Calculations on hexagonal WTi2S4Se2 [P-6m2] with rev-vdW-DF2 yield a volume of the unit cell (9 atoms) of 179.0 Å³.
Calculations on CrTi3ZrN5 [I4mm] with PBEsol yield a volume of the unit cell of 195.3 Å³ and a number of formula units Z of 2.
Calculations on orthorhombic CoSe2 with LDA yield a volume of the unit cell (Z = 2) of 96.10 Å³ and a volume per atom of 16.02 Å³.
With rVV10, we obtain for monoclinic MoBr4 [C2/m] a volume of the unit cell (Z = 4) of 551.5 Å³.